Simulation summary

crystal & symmetry & case & theory & absolute entropy at 298.15 K [J/(mol K)] & experiment \\
\hline
ordered Ga0.2Al0.8N & I4/m, #87 & - & DFT (r2SCAN) & 23.06 & - \\
tellurium (Te) & P3121, #152 & at a pressure of 0.5 GPa & DFT (PBEsol) & 48.41 & Te (P3121) at ambient pressure: standard entropy 50 J/(mol K) (298 K) \\
HfZrCN & P4/mmm, #123 & - & DFT (PBEsol) & 75.72 & - \\
CdAlSbS & R3m, #160 & - & DFT (r2SCAN) & 136.16 & - \\
CaMg2Sb2 & P-3m1, #164 & at a pressure of 6 GPa & DFT (PBEsol) & 163.60 & - \\
MgZn2O3 & P-3m1 & - & DFT (PBEsol) & 123.30 & - \\
Ag3Al & P-6m2, #187 & - & DFT (PBEsol) & 152.52 & - \\
MgGe2 & R-3m, #166 & - & PET-OMAD-S (machine-learned potential) & 106.41 & - \\
magnesium germanium nitride (MgGeN2) & P3m1, #156 & - & PET-OMAD-S (machine-learned potential) & 63.76 & - \\
WC-type niobium nitride (NbN) & - & - & PET-OMAD-S (machine-learned potential) & 30.90 & NbN (phase not stated): standard entropy 34.5 J/(mol K) (298 K) \\
NiAs-type magnesium selenide (MgSe) & - & - & DFT (r2SCAN) & 63.50 & MgSe (phase not stated): standard entropy 62.8 J/(mol K) (298 K) \\
TiNbC2 & P-6m2, #187 & - & PET-OMAD-S (machine-learned potential) & 60.56 & - \\
BaAgSb & P-6m2, #187 & - & DFT (PBEsol) & 142.86 & - \\
CaMg2SbAs & P3m1, #156 & - & PET-OMAD-S (machine-learned potential) & 169.20 & - \\
LuRhH6 & R-3m, #166 & - & DFT (r2SCAN) & 119.44 & - \\
ordered Ba0.5Ca0.5Te & R-3m, #166 & - & PET-OMAD-S (machine-learned potential) & 91.22 & - \\
NiAs-type scandium monotelluride (ScTe) & - & - & DFT (r2SCAN) & 75.16 & - \\
MnCo & P-6m2, #187 & - & DFT (PBEsol) & 48.58 & - \\
2H-SiC & P63mc & started as wurtzite & PET-OMAD-S (machine-learned potential) & 17.206 & SiC (hexagonal, P63mc): standard entropy 3.94 cal/(mol K) (298.15 K) \\
NaGaSe2 & R-3m & - & DFT (PBEsol) & 151.56 & - \\
NbMo3 & P4/mmm, #123 & - & DFT (PBEsol) & 113.88 & - \\
TiRuAl2 & P-6m2, #187 & - & PET-OMAD-S (machine-learned potential) & 107.00 & - \\
Sc2RuCo & P4/mmm, #123 & - & PET-OMAD-S (machine-learned potential) & 118.76 & - \\
trigonal barium disilicide (BaSi2) & - & at a pressure of 0.5 GPa & DFT (r2SCAN) & 94.26 & - \\